Calculated properties

We ran r2SCAN on CeU$_{3}$Np$_{2}$S$_{6}$ (C2/m) and found that its energy above the convex hull is 6 meV per atom, its cohesive energy per atom is 5.86 eV per atom, its N(E$_{F}$) is 0.69 per eV per atom, its γ$_{band}$ is 19.4 mJ/(mol K²), its mass density is 9.41 g/cm^3 and its energy of formation including the spin-orbit interaction is -1.919 eV per atom.

We ran r2SCAN+U+rVV10 on KCrBr$_{2}$F (P4/mmm) and found that its energy above the convex hull is 9 meV per atom, its N(E$_{F}$) is 0.10 per eV per atom, its γ$_{band}$ is 1.10 mJ/(mol K²) and its mass density is 3.86 g/cm^3.

We ran r2SCAN on Ca$_{5}$(O$_{2}$)(PO$_{4}$)$_{3}$ (P6$_{3}$/m) and found that its energy above the convex hull is 4 meV per atom, its cohesive energy per atom is 5.69 eV per atom, its N(E$_{F}$) is 0.05 per eV per atom, its γ$_{band}$ is 2.6 mJ/(mol K²) and its mass density is 3.24 g/cm^3.

We ran r2SCAN on Ti$_{5}$Ga$_{4}$ (P6$_{3}$/mcm) and found that its energy above the convex hull is 18 meV per atom, its cohesive energy per atom is 4.36 eV per atom, its N(E$_{F}$) is 0.84 per eV per atom, its γ$_{band}$ is 17.73 mJ/(mol K²) and its mass density is 5.98 g/cm^3.

When YZrAu (P2$_{1}$/m) is calculated with r2SCAN, the energy above the convex hull is 81 meV per atom, the cohesive energy per atom is 4.97 eV per atom, the N(E$_{F}$) is 0.83 per eV per atom, the γ$_{band}$ is 5.85 mJ/(mol K²), the mass density is 8.71 g/cm^3 and the energy of formation including the spin-orbit interaction is -0.590 eV per atom.

When Na$_{2}$PuAgSb$_{2}$ (Pmc2$_{1}$) is calculated with r2SCAN+rVV10, the energy above the convex hull is 9 meV per atom, the cohesive energy per atom is 3.05 eV per atom, the N(E$_{F}$) is 0.23 per eV per atom, the γ$_{band}$ is 3.24 mJ/(mol K²), the mass density is 6.77 g/cm^3 and the energy of formation including the spin-orbit interaction is -0.584 eV per atom.

We ran r2SCAN on BaNiAl (P213) and found that its energy above the convex hull is 233 meV per atom, its cohesive energy per atom is 3.65 eV per atom, its N(E$_{F}$) is 0.73 per eV per atom, its γ$_{band}$ is 5.19 mJ/(mol K²) and its mass density is 4.86 g/cm^3.

When Nd4Rh4Ge3 (C2/c) is calculated with r2SCAN, the energy above the convex hull is 0.0 meV per atom, the N(E$_{F}$) is 0.43 per eV per atom, the γ$_{band}$ is 11.1 mJ/(mol K²) and the mass density is 8.85 g/cm^3.

We ran r2SCAN on Mg$_{6}$Pd$_{2}$Zn (P-3m1) and found that its energy above the convex hull is 52 meV per atom, its cohesive energy per atom is 2.57 eV per atom, its N(E$_{F}$) is 0.28 per eV per atom, its γ$_{band}$ is 5.85 mJ/(mol K²) and its mass density is 4.40 g/cm^3.

When CaPd$_{2}$Au (P4/mmm) is calculated with r2SCAN, the energy above the convex hull is 8 meV per atom, the cohesive energy per atom is 4.06 eV per atom, the N(E$_{F}$) is 0.29 per eV per atom, the γ$_{band}$ is 2.72 mJ/(mol K²), the mass density is 10.59 g/cm^3 and the energy of formation including the spin-orbit interaction is -0.634 eV per atom.

We ran r2SCAN on Ca2Pd4AgAs3 (P-4m2) and found that its energy above the convex hull is 81 meV per atom, its cohesive energy per atom is 3.91 eV per atom, its N(E$_{F}$) is 0.51 per eV per atom, its γ$_{band}$ is 11.9 mJ/(mol K²) and its mass density is 7.26 g/cm^3.

When Zr2AuAl (I4/mmm) is calculated with r2SCAN, the energy above the convex hull is 80 meV per atom, the cohesive energy per atom is 5.11 eV per atom, the N(E$_{F}$) is 0.90 per eV per atom, the γ$_{band}$ is 8.52 mJ/(mol K²), the mass density is 8.77 g/cm^3 and the energy of formation including the spin-orbit interaction is -0.533 eV per atom.

When Sr$_{2}$ZnIn$_{2}$ (Amm2) is calculated with r2SCAN, the energy above the convex hull is 78 meV per atom, the cohesive energy per atom is 2.39 eV per atom, the N(E$_{F}$) is 0.55 per eV per atom, the γ$_{band}$ is 6.40 mJ/(mol K²) and the mass density is 5.21 g/cm^3.

We ran r2SCAN on LaNdOs$_{2}$P$_{2}$O$_{2}$ (P4mm) (remark: 4f levels left out) and found that its energy above the convex hull is 0.0 meV per atom, its N(E$_{F}$) is 0.18 per eV per atom, its γ$_{band}$ is 3.44 mJ/(mol K²), its mass density is 9.16 g/cm^3 and its energy of formation including the spin-orbit interaction is -2.045 eV per atom.

When Zr2AgIn5 (Pbam) is calculated with r2SCAN, the energy above the convex hull is 0.0 meV per atom, the cohesive energy per atom is 3.63 eV per atom, the N(E$_{F}$) is 0.29 per eV per atom, the γ$_{band}$ is 5.52 mJ/(mol K²) and the mass density is 8.40 g/cm^3.

When PuFeC$_{2}$ (P4/nmm) is calculated with r2SCAN, the energy above the convex hull is 90 meV per atom, the cohesive energy per atom is 5.89 eV per atom, the N(E$_{F}$) is 0.46 per eV per atom, the γ$_{band}$ is 4.28 mJ/(mol K²), the mass density is 11.36 g/cm^3 and the energy of formation including the spin-orbit interaction is -0.133 eV per atom.

When MnCrVS$_{4}$ (Cm) is calculated with r2SCAN, the energy above the convex hull is 62 meV per atom, the cohesive energy per atom is 4.41 eV per atom, the N(E$_{F}$) is 0.08 per eV per atom, the γ$_{band}$ is 1.33 mJ/(mol K²) and the mass density is 4.00 g/cm^3.

We ran r2SCAN on Ca$_{2}$Pd$_{4}$InSb$_{3}$ (P-4m2) and found that its energy above the convex hull is 45 meV per atom, its cohesive energy per atom is 3.83 eV per atom, its N(E$_{F}$) is 0.47 per eV per atom, its γ$_{band}$ is 11.1 mJ/(mol K²), its mass density is 7.37 g/cm^3 and its energy of formation including the spin-orbit interaction is -0.763 eV per atom.

When Y$_{6}$Cu$_{2}$C (P2$_{1}$/c) is calculated with r2SCAN, the energy above the convex hull is 19 meV per atom, the cohesive energy per atom is 4.69 eV per atom, the N(E$_{F}$) is 1.05 per eV per atom, the γ$_{band}$ is 22.23 mJ/(mol K²) and the mass density is 5.03 g/cm^3.

When Hf$_{3}$Ag$_{2}$In$_{2}$ (C2/m) is calculated with r2SCAN, the energy above the convex hull is 80 meV per atom, the cohesive energy per atom is 4.33 eV per atom, the N(E$_{F}$) is 0.50 per eV per atom, the γ$_{band}$ is 8.19 mJ/(mol K²), the mass density is 11.39 g/cm^3 and the energy of formation including the spin-orbit interaction is -0.100 eV per atom.

We ran r2SCAN on Hf4Ni2SbAs (Pm) and found that its energy above the convex hull is 31 meV per atom, its cohesive energy per atom is 5.71 eV per atom, its N(E$_{F}$) is 0.65 per eV per atom, its γ$_{band}$ is 12.32 mJ/(mol K²), its mass density is 11.78 g/cm^3 and its energy of formation including the spin-orbit interaction is -0.694 eV per atom.

When Fe$_{2}$Co$_{8}$Rh (C2/m) is calculated with r2SCAN, the energy above the convex hull is 99 meV per atom, the cohesive energy per atom is 4.77 eV per atom, the N(E$_{F}$) is 0.72 per eV per atom, the γ$_{band}$ is 18.6 mJ/(mol K²) and the mass density is 9.08 g/cm^3.

We ran r2SCAN on BaSrAgGe (F-43m) and found that its energy above the convex hull is 120 meV per atom, its cohesive energy per atom is 3.06 eV per atom, its N(E$_{F}$) is 0.70 per eV per atom, its γ$_{band}$ is 6.64 mJ/(mol K²) and its mass density is 5.43 g/cm^3.

When Ca$_{2}$HfNbN$_{4}$ (P2/m) is calculated with r2SCAN, the energy above the convex hull is 14 meV per atom, the cohesive energy per atom is 6.11 eV per atom, the N(E$_{F}$) is 0.22 per eV per atom, the γ$_{band}$ is 4.16 mJ/(mol K²), the mass density is 6.77 g/cm^3 and the energy of formation including the spin-orbit interaction is -1.591 eV per atom.